According to DFT-PBE, Rb2Li3InTe4 (C222) has a total magnetic moment of 0.00 μB per formula unit.
At the DFT-PBE level, Li2Ni3SbO8 (R-3m) (remark: another spin order may be lower) shows a total magnetic moment of 3.00 μB/formula unit.
At the DFT-r2SCAN level, NbMn2Al (Fm-3m) shows a net magnetic moment of 3.68 μB per formula unit.
At the r2SCAN+D4 level, La4S2O4(SO4) (C222) shows a magnetic moment per formula unit of 0.00 μB.
According to r2SCAN+rVV10, InTa3O9 (P2_1/m) has a total spin moment per formula unit of 0.00 μB.
According to rev-vdW-DF2+SOC, ScTiAu2 (P4/mmm) (remark: another spin order may be lower) has a total spin moment of 1.22 μB/formula unit.
At the PBE+U level, BaMn2Ge2O8 (P-1) (remark: another spin order may be lower) shows a total magnetic moment of 8.00 μB per formula unit.
According to DFT-r2SCAN, FeGaB (Pmmm) (remark: the magnetic order is undecided) has a magnetic moment of 0.60 μB per formula unit.
At the DFT-PBEsol level, ZrTi3Fe2Al6 (R3m) (remark: another spin order may be lower) shows a magnetic moment of 2.66 μB/formula unit.
At the DFT-r2SCAN level, LaCoSi2 (Cmcm) (remark: the magnetic order is undecided) shows a magnetic moment of 0.00 μB/formula unit.
According to DFT-PBE, Ta3WB3 (Cmcm) has a total spin moment of 0.00 μB per formula unit.
At the DFT-r2SCAN level, CaMnFeC2 (I-4m2) shows a magnetic moment of 2.72 μB per formula unit.
According to DFT-r2SCAN, CaCrTeO6 (P-31c) has a magnetic moment per formula unit of 0.00 μB.
According to DFT-PBE, CuFeSe2 (P3m1) (remark: another spin order may be lower) has a net moment of 3.79 μB/formula unit.
According to r2SCAN+rVV10, Ga7GeAs3S4 (Pm) has a magnetic moment per formula unit of 0.00 μB.
At the DFT-r2SCAN level, ThFe4Sb12 (Im-3) shows a magnetic moment of 0.00 μB per formula unit.
According to DFT-r2SCAN, ErCu4Au (F-43m) (remark: 4f moments left out) has a total magnetic moment of 0.00 μB/formula unit.
At the DFT-r2SCAN level, HfTiZn2 (Fm-3m) shows a net moment per formula unit of 0.00 μB.
According to DFT-r2SCAN, YGaN2 (I-42d) has a total magnetic moment per formula unit of 0.00 μ_B.
According to DFT-r2SCAN, Na7O2Cl3 (Immm) has a total magnetic moment per formula unit of 0.00 μ_B.
At the r2SCAN+rVV10 level, TlBa6Ag3Te14 (P6_3/mcm) shows a total spin moment per formula unit of 0.00 μB.
At the DFT-r2SCAN level, Mg2MnCr3S8 (R-3m) shows a total magnetic moment of 13.00 μB per formula unit.
At the DFT-r2SCAN level, Ruddlesden-Popper Ca2MnO4 (I4_1/acd) shows a magnetic moment of 0.00 μB per formula unit.
At the PBEsol+SOC level, Ca2CoPt3 (R-3m) (remark: not the ground state) shows a net magnetic moment of 1.70 μB per formula unit.
According to r2SCAN+rVV10, Bi2PN (P-1) has a net moment per formula unit of 0.00 μB.
According to r2SCAN+rVV10, RuIrO4 (Cmmm) has a total spin moment per formula unit of 0.00 μB.
At the DFT-r2SCAN level, Co2PtNi (I4/mmm) (remark: another spin order may be lower) shows a net magnetic moment of 5.03 μB/formula unit.
According to TPSS, PrBiSe2Cl2 (P4mm) (remark: another spin order may be lower) has a total magnetic moment of 2.00 μB per formula unit.
According to DFT-r2SCAN, Fe4CoNi2Ir (P4/mmm) has a net magnetic moment of 16.23 μB/formula unit.
At the DFT-r2SCAN level, Fe3GaO6 (Pc) shows a net magnetic moment of 0.00 μB per formula unit.
At the DFT-PBE level, V2MnSi (Fm-3m) (remark: doubtful; another spin order may be lower) shows a magnetic moment of 0.69 μB per formula unit.
According to HSEsol, Cs2PdCl4 (Immm) has a net magnetic moment of 0.00 μB/formula unit.